Simulation summary

Task: estimate the r²SCAN+rVV10 with HSE06 band edges result for Cmce P(010) on Fd-3m Si(100), fit 4.
Answer: valence band step from Si to P 0.887 eV and conduction band step from Si to P 0.164 eV

Task: estimate the r²SCAN+rVV10 with HSE06 band edges result for an AgCuS (010)/InGaN₂ (100) [wurtzite (11-20)] junction.
Answer: valence band step from InGaN₂ to AgCuS 0.89 eV and conduction band step from InGaN₂ to AgCuS 0.42 eV

Task: estimate the r²SCAN+rVV10 with HSE06 band edges result for a TiO₂ (112) (I4₁/amd)/Ga₂AsP (112) [zincblende (110)] junction, fit 2.
Answer: valence band step from Ga₂AsP to TiO₂ -3.33 eV and conduction band step from Ga₂AsP to TiO₂ -1.49 eV

Task: estimate the r²SCAN+rVV10 with HSE06 band edges result for a CaO₂H₂ (0001)/CdTe (111)A junction, fit 2.
Answer: valence band step from CdTe to CaO₂H₂ -2.37 eV and conduction band step from CdTe to CaO₂H₂ 2.48 eV

Task: estimate the r²SCAN+rVV10 with HSE06 band edges result for I41/a ZrGeO4(001) on Pnma ScAlO3(100).
Answer: valence band step from ScAlO₃ to ZrGeO₄ -0.74 eV and conduction band step from ScAlO₃ to ZrGeO₄ -1.46 eV

Q: What does r²SCAN+rVV10 with HSE06 band edges give for a K₂SiF₆ (111)/CaPtF₆ (11-20) junction, fit 2?
A: The valence band step from CaPtF₆ to K₂SiF₆ is -1.45 eV and the conduction band step from CaPtF₆ to K₂SiF₆ is 4.11 eV.

Q: What does r²SCAN+rVV10 with HSE06 band edges give for a Lu₂O₃ (100)/Na₄OI₂ (001) junction?
A: The valence band step from Na₄OI₂ to Lu₂O₃ is -1.50 eV and the conduction band step from Na₄OI₂ to Lu₂O₃ is 0.492 eV.

Task: estimate the r²SCAN+rVV10 with HSE06 band edges result for a cubic LaAlO₃ (110)/Y₆WO₁₂ (10-11) junction.
Answer: valence band step from Y₆WO₁₂ to LaAlO₃ 0.73 eV and conduction band step from Y₆WO₁₂ to LaAlO₃ 1.18 eV

Task: estimate the r²SCAN+rVV10 with HSE06 band edges result for a Mg₄Ta₂O₉ (0001)/La₂GeI₂ (0001) junction.
Answer: valence band step from La₂GeI₂ to Mg₄Ta₂O₉ -1.32 eV and conduction band step from La₂GeI₂ to Mg₄Ta₂O₉ 3.93 eV

Q: What does r²SCAN+rVV10 with HSE06 band edges give for a LiI (110)/Si₂CN₄ (100) junction?
A: The valence band step from Si₂CN₄ to LiI is 1.18 eV and the conduction band step from Si₂CN₄ to LiI is 0.37 eV.

Task: estimate the r²SCAN+rVV10 with HSE06 band edges result for an AlInAs₂ (112) [zincblende (110)]/SiO₂ (100) (P4₁2₁2) junction.
Answer: valence band step from SiO₂ to AlInAs₂ 3.16 eV and conduction band step from SiO₂ to AlInAs₂ -2.99 eV

Task: estimate the r²SCAN+rVV10 with HSE06 band edges result for Pnma Ca2GeO4(100) on I4/mmm Bi2O2Se(112).
Answer: valence band step from Bi₂O₂Se to Ca₂GeO₄ -2.02 eV and conduction band step from Bi₂O₂Se to Ca₂GeO₄ 2.49 eV

Q: What does r²SCAN+rVV10 with HSE06 band edges give for Ia-3 Sc2O3(100) on P2/c ScTaO4(010)?
A: The valence band step from ScTaO₄ to Sc₂O₃ is 0.16 eV and the conduction band step from ScTaO₄ to Sc₂O₃ is 0.05 eV.

Q: What does r²SCAN+rVV10 with HSE06 band edges give for an AlInN₂ (010) [wurtzite (10-10)]/monoclinic Ga₂O₃ (100) junction?
A: The valence band step from Ga₂O₃ to AlInN₂ is 1.78 eV and the conduction band step from Ga₂O₃ to AlInN₂ is 0.13 eV.

Task: estimate the r²SCAN+rVV10 with HSE06 band edges result for a CaWO₄ (001)/TaON (100) junction.
Answer: valence band step from TaON to CaWO₄ -2.27 eV and conduction band step from TaON to CaWO₄ 0.236 eV

Q: What does r²SCAN+rVV10 with HSE06 band edges give for P63/mmc LaSeF(10-10) on Pm-3m BaSnO3(100)?
A: The valence band step from BaSnO₃ to LaSeF is 0.900 eV and the conduction band step from BaSnO₃ to LaSeF is 0.763 eV.

Task: estimate the r²SCAN+rVV10 with HSE06 band edges result for a cubic CdSe (110)/TiCoSb (110) junction.
Answer: valence band step from TiCoSb to CdSe -1.17 eV and conduction band step from TiCoSb to CdSe -1.18 eV

Q: What does r²SCAN+rVV10 with HSE06 band edges give for a K₂SiF₆ (110)/Sr₂Ta₂O₇ (010) junction?
A: The valence band step from Sr₂Ta₂O₇ to K₂SiF₆ is -2.66 eV and the conduction band step from Sr₂Ta₂O₇ to K₂SiF₆ is 3.19 eV.

Q: What does r²SCAN+rVV10 with HSE06 band edges give for Cm AlGa3N4(010) [wurtzite (11-20)] on Pmc21 InGaN2(010) [wurtzite (10-10)]?
A: The valence band step from InGaN₂ to AlGa₃N₄ is -0.46 eV and the conduction band step from InGaN₂ to AlGa₃N₄ is 1.68 eV.

Task: estimate the r²SCAN+rVV10 with HSE06 band edges result for a HfSe₃ (10-1)/CuGaS₂ (110) junction, fit 2.
Answer: valence band step from CuGaS₂ to HfSe₃ 0.818 eV and conduction band step from CuGaS₂ to HfSe₃ -0.540 eV

Task: estimate the r²SCAN+rVV10 with HSE06 band edges result for a hexagonal GaN (0001)A/YOF (0001) junction.
Answer: valence band step from YOF to GaN 0.41 eV and conduction band step from YOF to GaN -3.05 eV

Q: What does r²SCAN+rVV10 with HSE06 band edges give for Fddd Sc2Se3(001) on Fm-3m CdF2(110)?
A: The valence band step from CdF₂ to Sc₂Se₃ is 5.00 eV and the conduction band step from CdF₂ to Sc₂Se₃ is 1.02 eV.

Task: estimate the r²SCAN+rVV10 with HSE06 band edges result for an Au₂O₃ (010)/InF₃ (01-12) junction.
Answer: valence band step from InF₃ to Au₂O₃ 3.46 eV and conduction band step from InF₃ to Au₂O₃ -0.482 eV

Task: estimate the r²SCAN+rVV10 with HSE06 band edges result for a MgO (100)/Ba₃P₄ (110) junction.
Answer: valence band step from Ba₃P₄ to MgO -2.92 eV and conduction band step from Ba₃P₄ to MgO 2.70 eV

Task: estimate the r²SCAN+rVV10 with HSE06 band edges result for P63mc ZnO(11-20) on P21 HfZrO4(10-2) [ferroelectric hafnia (210)].
Answer: valence band step from HfZrO₄ to ZnO 0.678 eV and conduction band step from HfZrO₄ to ZnO -2.52 eV

Task: estimate the r²SCAN+rVV10 with HSE06 band edges result for a Cu₂HgSiS₄ (110)/Ba₄Ta₂O₉ (10-12) junction.
Answer: valence band step from Ba₄Ta₂O₉ to Cu₂HgSiS₄ 1.93 eV and conduction band step from Ba₄Ta₂O₉ to Cu₂HgSiS₄ -2.03 eV

Q: What does r²SCAN+rVV10 with HSE06 band edges give for a SrN₂O₆ (111)/WS₂ (0001) junction?
A: The valence band step from WS₂ to SrN₂O₆ is -4.35 eV and the conduction band step from WS₂ to SrN₂O₆ is -0.07 eV.

Task: estimate the r²SCAN+rVV10 with HSE06 band edges result for an AlF₃ (10-14)/PbS (110) junction.
Answer: valence band step from PbS to AlF₃ -6.88 eV

Q: What does r²SCAN+rVV10 with HSE06 band edges give for Pnma ThSe2(100) on P-4m2 InGaAs2(100) [zincblende (110)]?
A: The valence band step from InGaAs₂ to ThSe₂ is -0.16 eV and the conduction band step from InGaAs₂ to ThSe₂ is 0.33 eV.

Q: What does r²SCAN+rVV10 with HSE06 band edges give for a TaVO₅ (100)/TiO₂ (101) (P4₂/mnm) junction?
A: The valence band step from TiO₂ to TaVO₅ is -1.31 eV and the conduction band step from TiO₂ to TaVO₅ is -1.19 eV.

Task: estimate the r²SCAN+rVV10 with HSE06 band edges result for an OsSi (100)/CaO₂ (001) junction.
Answer: valence band step from CaO₂ to OsSi 3.31 eV and conduction band step from CaO₂ to OsSi -1.01 eV

Q: What does r²SCAN+rVV10 with HSE06 band edges give for an AlP (111)B/AlAs (111)A junction, fit 3 (remark: not checked against measurements)?
A: The valence band step from AlAs to AlP is -0.70 eV and the conduction band step from AlAs to AlP is -0.41 eV.